ZrSi2-type hafnium disilicide was studied in r2SCAN, where its dip position in the reflection spectrum equals 390 nm and its dip reflectance equals 50 %.

tetragonal Cs₄S₂H₂Se in No. 139 was studied in r2SCAN+rVV10, where its electron eff. mass (ab plane) equals 0.53 m0 and its electron mass parallel to the c-axis equals 0.52 m0.

Within r2SCAN, AgHf4S8 in F-43m is found to have a reflectivity at 450 nm of 39 %, a reflectivity at 550 nm of 26 %, a reflectivity at 633 nm of 23 % and a reflectivity at 650 nm of 23 %.

a R3̄m BaSiF₆(101̄0)/Pm3̄m Na₃OCl(100) junction was studied in r2SCAN+rVV10, where its work per unit area to separate the interface into two free surfaces equals 0.43 J m-2, its shortest interfacial contact distance equals 2.25 Å and its dipole-induced potential shift at the interface equals 0.87 eV.

A neutral Ru-on-Al antisite (14-fold site) in RuRh2Al3 in P4/mmm (24-atom cell) was studied in r2SCAN+SOC, where its near-Fermi-level density of states (DOS, window half-width ≈ 0.4 eV) equals 0.405 states/eV per atom.

tetragonal TiSiO₄ (titanium orthosilicate) in No. 88 was studied in revTPSS, where its computed smallest valence-to-conduction band gap at the same k-point equals 2.670 eV.

Within r2SCAN, tetragonal BiTaTi₂ in No. 123 is found to have a mean imaginary part of the interband dielectric function from 800 to 2500 nm of 32.

orthorhombic Ir₃NbMg₂ in No. 65 was studied in r2SCAN, where its g(EF) equals 0.19 per eV per atom.